BeCdHg2Te4 in I-4 by GGA-PBEsol => longitudinal speed of sound in a polycrystal 3.170 km/s, transverse speed of sound in a polycrystal 1.619 km/s, elastic Debye temperature 172.5 K
NaCaCdP in F-43m by PET-OMAD-S (machine-learned potential) => longitudinal speed of sound in a polycrystal 4.076 km/s, transverse speed of sound in a polycrystal 2.215 km/s, elastic Debye temperature 260.7 K
Cd2Mg3ZnTe6 in P1, #1 by GGA-PBEsol => longitudinal speed of sound in a polycrystal 3.484 km/s, transverse speed of sound in a polycrystal 1.698 km/s, elastic Debye temperature 177.6 K
Ba2AuP in Fm-3m, #225 by PET-OMat-S (machine-learned potential) => longitudinal speed of sound in a polycrystal 3.034 km/s, transverse speed of sound in a polycrystal 1.669 km/s, elastic Debye temperature 175.4 K